Computed values

PBE+U predicts that NaMn2O4 (Pnma) has a net moment per formula unit of 7.0 μB.
r2SCAN gives orthorhombic intermetallic VFe3Pt4 (Pmma) a net moment per formula unit of 8.78 μB.
PBE gives W3ReSe8 (P-6m2) a net moment per formula unit of 0.00 μB.
PBEsol gives monoclinic Fe3W7N12 (iron tungsten nitride) (C2/m) (remark: the magnetic order is undecided) a net moment per formula unit of 9.62 μB.
r2SCAN+rVV10 gives orthorhombic Ge3Se4 (I222) a net moment per formula unit of 0.00 μB.
r2SCAN gives YMgGaO4 (Pnma) a net moment per formula unit of 0.00 μB.
HSE06 gives orthorhombic Eu2BiSb2 (europium bismuth antimonide) (Immm) (remark: another spin order may be lower) a net moment per formula unit of 14.0 μB.
r2SCAN+rVV10 gives rhombohedral silver chloroplatinate (R-3) a net moment per formula unit of 0.00 μB.